Computed values

With r²SCAN, we obtain for Ti4ScN4 in I4/m a volume of the conventional unit cell of 196.7 Å³ and a number of formula units Z of 2.
With PBEsol, we obtain for CoAu6Al in P4/mmm (remark: not the ground state) a cell volume V of 128.0 Å³, a number of formula units Z of 1 and a volume per atom of 16.00 Å³.
Calculations on AlGa2In2Sb5 in R3m with PBE yield a volume of the conventional unit cell (hexagonal axes) of 978.8 Å³, a number of formula units Z of 3 and a volume per atom of 32.63 Å³.
With BLYP, we obtain for B2 RuHf a conventional cell volume of 35.52 Å³ and a number of formula units Z of 1.
With LDA, we obtain for cadmium dolomite (MgCdC2O6) a conventional cell volume (hexagonal axes) of 296.4 Å³ and a number of formula units Z of 3.
With PBEsol, we obtain for AgMg2Ca in Cmcm a conventional cell volume of 385.1 Å³, a number of formula units Z of 4 and a volume per atom of 24.07 Å³.
With r²SCAN+rVV10, we obtain for Cd2HgTe3 in Cc a unit-cell volume (Z = 4) of 832.6 Å³.
With PET-MAD-S 1.6 (machine-learned potential), we obtain for LiGe2As3 in Imm2 a unit cell volume (12 atoms) of 277.2 Å³ and a volume per atom of 23.10 Å³.
Calculations on ZnHg2SnTe4 in Pmm2 with r²SCAN yield a conventional cell volume of 285.7 Å³ and a number of atoms in the cell of 8.
With SevenNet-0 (machine-learned potential), we obtain for orthorhombic PtSi a conventional cell volume of 123.4 Å³ and a number of atoms in the cell of 8.
With HSE06, we obtain for Hf2ON2 in P1 a unit cell volume of 508.0 Å³ and a number of formula units Z of 8.
With HSE06, we obtain for Be4ZnTe4Se in R3m a unit cell volume (hexagonal axes) of 675.6 Å³ and a number of atoms in the cell of 30.
With rev-vdW-DF2, we obtain for Sn2NbSe4Te2 in P3m1 a unit cell volume (9 atoms) of 235.1 Å³.
Calculations on SnGeSiN4 in Pm with MACE-MPA-0 (machine-learned potential) yield a cell volume V (Z = 2) of 185.8 Å³.
Calculations on BiOBr in Pnma with PBEsol yield a unit-cell volume of 257.4 Å³ and a number of atoms in the cell of 12.
With PBE, we obtain for Sn6Cu2Ag3Co in P-3m1 a unit cell volume (Z = 1) of 259.8 Å³.
Calculations on PdRaI4 in P21/c with r²SCAN+rVV10 yield a unit-cell volume of 460.8 Å³ and a number of atoms in the cell of 12.
With PBEsol, we obtain for AgPd4Ca2Sb3 in P-4m2 a conventional cell volume of 213.1 Å³ and a number of formula units Z of 1.
Calculations on Tl6Si5 in R-3c with HSE06 yield a unit cell volume (hexagonal axes, 66 atoms) of 1684 Å³.
Calculations on Ir4Os2Pa2B in I4/mmm with r²SCAN yield a volume of the unit cell of 282.2 Å³ and a number of formula units Z of 2.
With PBE, we obtain for Na2CuClBr2 in P3m1 a unit cell volume (6 atoms) of 140.5 Å³.
Calculations on Li4Al4Si3 in Immm with PBEsol yield a conventional cell volume (Z = 2) of 345.8 Å³ and a volume per atom of 15.72 Å³.
Calculations on SnMg4B2 in R3m with r²SCAN yield a unit cell volume (hexagonal axes, 168 atoms) of 2799 Å³.
Calculations on CdMgS2 in Cm with PET-OMat-S (machine-learned potential) yield a cell volume of 787.0 Å³, a number of formula units Z of 8 and a volume per atom of 24.59 Å³.
With r²SCAN+rVV10, we obtain for CuYBaS3 in Cmcm a conventional cell volume of 547.0 Å³ and a number of formula units Z of 4.
Calculations on BiSe2 in C2/m with rev-vdW-DF2 yield a unit-cell volume (24 atoms) of 666.5 Å³.
Calculations on Cd2Ge2P3As in C2 with r²SCAN yield a volume of the conventional unit cell of 370.2 Å³, a number of formula units Z of 2 and a volume per atom of 23.14 Å³.
With r²SCAN+D4, we obtain for ZnI2O6 in P21 a volume of the conventional unit cell (Z = 2) of 259.9 Å³.
Calculations on Pb2Ge2SeSTe2 in Pm with PBEsol yield a cell volume V of 211.8 Å³ and a number of formula units Z of 1.
With r²SCAN, we obtain for HfSiC2 in P3m1 a cell volume V of 156.8 Å³ and a number of formula units Z of 3.
With r²SCAN, we obtain for Sc5Si3 in I4/mcm a cell volume V of 616.1 Å³ and a number of atoms in the cell of 32.
With r²SCAN+U+rVV10, we obtain for CrCl2 in P21/m a cell volume V (6 atoms) of 140.4 Å³ and a volume per atom of 23.40 Å³.